Simulation summary

According to TM, K$_4$NiPdS$_4$ (C2/m, #12) has a calculated lowest direct band-gap energy E$_{dir}$ of 1.119 eV. At the LDA level, gallium substituting for arsenic ($\mathrm{Ga_{As}}$) in silver tetrathioarsenate (Pmn2$_1$, #31) (1 out of 4) (remark: doubtful: it includes the strain energy of another functional's geometry) shows a substitution energy E$_{sub}$ of -1.06 eV. At the r2SCAN level, CaRhP (I4$_1$md, #109) shows a real part of the dielectric function at 633 nm of -3.3 and an imaginary part of the relative permittivity at 633 nm of 16. At the r2SCAN level, a neutral vacant nitrogen site ($\mathrm{Va_{N}}$) in H-phase Ti$_2$AlN (N-rich conditions) shows a defect formation enthalpy ΔH$_f$ of 5.07 eV. According to r²SCAN + SOC, holes in ordered Ba$_{0.5}$Sr$_{0.5}$As (P-62m, #189) (remark: The undoped crystal's own electrons and holes change the coefficient by 10 μV/K or more up to 10¹⁸ per cm³ at 600 K and up to 10¹⁹ at 900 K, and the second set's often at heavier doping and lower temperature too. Those values, of which some even have their sign reversed, hang on the gap, and on giving electrons and holes the same relaxation time. r2SCAN usually makes a gap too narrow. HSE06 gives these bands a gap of 0.82 eV) has a thermoelectric power (TEP) at 600 K with doping of 1e+18 per cubic centimetre of 266 μV K⁻¹, a thermoelectric power (TEP) at 600 K with doping of 1e+19 per cubic centimetre of 363 μV K⁻¹, a thermoelectric power (TEP) at 600 K with doping of 1e+20 per cubic centimetre of 189 μV K⁻¹ and a thermoelectric power (TEP) at 600 K with doping of 1e+21 per cubic centimetre of 70 μV K⁻¹. At the r²SCAN+rVV10 level, Cs$_4$SeF$_2$ (Cmcm, #63) shows an electron effective mass along the a axis of 0.42 m₀, a m$_e$*[001] of 0.42 m₀ and an electron effective mass along [010] of 0.48 m₀. According to r²SCAN+rVV10, C$_{11}$H$_{10}$Cu$_2$I$_2$N$_2$S (P-1, #2) has a density of states effective mass of holes of 10 m₀, an effective DOS N$_v$ (T = 300 K) of 8.5e+20 per cm³ and an energy separation between the two highest valence bands of 0.00 eV. According to r2SCAN, the BeAu/SiGe(001) interface has an areal energy density of the interface of 0.79 J m-2. According to r2SCAN, VRuP (Pnma, #62) has an electron occupation of the 3d subshell per vanadium atom of 3.9, an occupied V 3d band centre relative to E$_F$ of -1.71 eV, an electron occupation of the 4d subshell per ruthenium atom of 7.3, an occupied Ru 4d band centre relative to E$_F$ of -3.15 eV, an electron occupation of the 3p subshell per phosphorus atom of 3.6 and an occupied P 3p band centre relative to E$_F$ of -5.25 eV. According to vdW-DF, ZrSn$_2$S$_6$ (R-3, #148) has a lowest optical-branch frequency at the BZ center (negative for an imaginary mode) of -53.10 cm⁻¹. At the r2SCAN level, Sc3CuZn2 (P4/mmm) shows a compression modulus of 87 GPa. According to HSE06, the carbon–carbon complex ($\mathrm{C_{Ge}}$–$\mathrm{C_{Ge}}$) in germanium-I has a net magnetic moment of the defect with charge 0 of 0 Bohr magnetons, a net magnetic moment of the defect with charge -1 of 1 Bohr magnetons and a net magnetic moment of the defect with charge -3 of 1 Bohr magnetons. At the r2SCAN level, Mg3IrBi (Pmma) shows a ρ × λ (worst axis) of 25.0 ×10⁻¹⁶ Ω m². According to r²SCAN+rVV10, PaAs$_2$(101) grown on La$_2$GeI$_2$(0001) has a minimum atom–atom distance between film and substrate of 3.75 Å and an interface dipole Δ of 0.16 eV. At the r2SCAN level, In$_5$GaS$_7$ (P2$_1$/m, #11) shows an avg. Bader vol. (In) of 17.6 Å3, an avg. Bader vol. (Ga) of 22.0 Å3 and an avg. Bader vol. (S) of 26.9 Å3. According to r2SCAN, the (10-12) facet of NiPt (P6$_3$/mmc, #194) has an electron work function of 5.09 eV.